First-principles data

Formula & Space group & Functional & Ni orbital moment for magnetization along the b axis [μB] \\
\hline
orthorhombic Ni2FeB & Pnma, #62 & r2SCAN + SOC & 0.018 \\